Computed values

[r2SCANh] Cu18MgSc17O36 (space group P-3m1): largest atomic moment = 0.09 μB, magnetisation = 0.01 T